DFT results

With r2SCAN, we obtain for monoclinic AuSrO2 (C2/m) an enthalpy of formation of -1.69 eV/atom.
Calculations on tetragonal La3As2O7Br (P42/mnm) with r2SCAN yield an effective mass of electrons of 1.10 m_0.
With r²SCAN+U, we obtain for goethite (FeO2H) (Pnma) a mean force-constant self-term for Fe of 258 N/m, a mean force-constant self-term for O of 289 N/m and a mean force-constant self-term for H of 241 N/m.
With r2SCAN, we obtain for hexagonal TaLiO2 (P63/mmc) an energy above the hull (EAH) of 0.0 meV per atom, a cohesive energy of 6.39 eV/atom, a mass per unit volume of 9.63 g/cm3 and an energy of formation including the spin-orbit interaction of -2.580 eV/atom.
Calculations on orthorhombic Pt3Hf2Sc (Pmmn) with r2SCAN yield an unscreened intraband plasma energy of 4.52 eV, a minimum Drude plasma frequency over polarization directions of 3.60 eV, a lowest bulk plasmon energy of 13.04 eV, a localised surface plasmon Q factor (−ε1/ε2) for 633 nm light of 0.27, an αs (opaque sample) of 42 % and a light transmittance τv of a 10 nm layer of 42 %.
Calculations on LaNiO2 (P4/mmm) with optB86b-vdW yield a μ_spin(Ni) of 0.62 μ_B.
With r2SCAN, we obtain for tetragonal GaPt4Ba2Ge3 (P-4m2) a principal component of the electric field gradient at the barium site of 1.75 ×10²¹ V/m², a Ba quadrupolar asymmetry parameter ηQ of 0.93, a Ba quadrupolar coupling constant CQ (absolute value) of 9.97 MHz and a highest ν_NQR(Ba) of 5.66 MHz.
Calculations on orthorhombic GaCaNO (Pca21) with MACE-MPA-0 (machine-learned potential) yield a bulk modulus B0 of 101 GPa.